* CuSi₂ (space group No. 225): HSE06 volume of the conventional unit cell 179.1 Å³, number of atoms in the cell 12
* SrFeTeO₆ (space group No. 5): r²SCAN+U volume of the conventional unit cell 247.1 Å³, number of formula units Z 2
* BaGa2Si2 (space group Cmcm): PBEsol volume of the conventional unit cell 445.0 Å³, number of atoms in the cell 20
* BaGa₂ZrO₆ (space group No. 123): PET-OMat-S (machine-learned potential) volume of the conventional unit cell 117.6 Å³, number of formula units Z 1
* Ir₂Te₂BrCl (space group No. 25): r²SCAN+rVV10 volume of the conventional unit cell 146.6 Å³, number of formula units Z 1
* Cu₂GeS₃ (copper germanium sulphide) (space group No. 44): r2SCAN volume of the conventional unit cell (12 atoms) 219.5 Å³, volume per atom 18.29 Å³
* HfWN₂ (space group No. 156): PET-OMat-S (machine-learned potential) volume of the conventional unit cell 53.90 Å³, number of atoms in the cell 4
* NiPS4 (space group C2/m): r²SCAN+rVV10 volume of the conventional unit cell 455.2 Å³, number of atoms in the cell 24, volume per atom 18.96 Å³
* Ag2MgTe2 (space group P-3m1): r²SCAN+rVV10 volume of the conventional unit cell (Z = 1) 124.0 Å³, volume per atom 24.81 Å³
* Ca₃BiH₄ (space group No. 123): r2SCAN volume of the conventional unit cell 137.7 Å³, number of formula units Z 1, volume per atom 17.21 Å³
* ZnPbSe₂ (space group No. 123): HSE06 volume of the conventional unit cell 98.35 Å³, number of atoms in the cell 4, volume per atom 24.59 Å³
* Ti3Hg (space group Pm-3m): PET-OMat-S (machine-learned potential) volume of the conventional unit cell (4 atoms) 70.98 Å³
* Sc₂MgO₄ (space group No. 160): TM volume of the conventional unit cell (hexagonal axes) 257.3 Å³, number of formula units Z 3, volume per atom 12.25 Å³
* Pb2TiO4 (space group Imm2): vdW-DF-cx volume of the conventional unit cell 200.6 Å³, number of atoms in the cell 14, volume per atom 14.33 Å³
* MnTl₂O₄ (space group No. 227): PBE+U volume of the conventional unit cell 843.9 Å³, number of formula units Z 8
* Mg₄Ag₃Al (space group No. 123): r²SCAN+rVV10 volume of the conventional unit cell (8 atoms) 144.3 Å³